First-principles data

- La2Rh3AgSn4 in P-4m2, No. 115: r2SCAN meta-GGA worst-axis resistivity scaling figure of merit ρ0 × λ 27.8 ×10⁻¹⁶ Ω m²
- La4AuAl12 in Im-3m, No. 229: r2SCAN meta-GGA absorptive part of the interband relative permittivity at 3 eV 16, absorptive part of the interband relative permittivity at 5 eV 7.6
- AgCuIn2S4 in I-4, No. 82, at 4 GPa: HSE06 hybrid DFT lowest zone-centre optic mode frequency (negative when imaginary) 44.79 cm⁻¹
- PtSe2Br2 in C2/m, No. 12: r2SCAN+rVV10 average volume of platinum atoms by Bader partitioning 17.4 Å^3, average volume of selenium atoms by Bader partitioning 21.9 Å^3, average volume of bromine atoms by Bader partitioning 31.1 Å^3
- MoNiB in P21/m, No. 11: r2SCAN meta-GGA minimum Ni–B interatomic distance 2.10 Å, minimum Mo–B interatomic distance 2.31 Å
- PdAu3Zn8 in P1, No. 1: r2SCAN meta-GGA minimum Pd–Zn interatomic distance 2.52 Å, minimum Au–Zn interatomic distance 2.55 Å, smallest zinc–zinc separation d_min 2.57 Å
- MgZnTe2 in I-42d, F on Te's site: r2SCAN+rVV10 with HSE06 band edges (+1/-1) charge transition level above the VBM 1.66 eV, (+1/-1) charge transition level below the CBM 1.13 eV
- Rb3Co2F9 in C2: r2SCAN+U me* along a 39 m_e, effective mass of electrons along the crystallographic b axis 41 m_e